Computed values

[mBEEF] hexagonal Zr₃Ti₃Zn₂Si (P-62m) (remark: doubtful: it relaxed to a cell whose proportions differ from the given one's by over 8%): unit cell volume (Z = 1) = 161.4 Å³, volume per atom = 17.93 Å³
[r2SCAN+rVV10] rhombohedral CoSn₆IrF₆ (R-3): unit cell volume (hexagonal axes) = 751.4 Å³, number of atoms in the cell = 42
[PBE+U] orthorhombic FeGaAlO₄ (Imma): unit cell volume (28 atoms) = 291.2 Å³, volume per atom = 10.40 Å³
[PBEsol] orthorhombic Rb₂ZrBr₃Cl₃ (Fmm2): unit cell volume = 1120 Å³, number of atoms in the cell = 36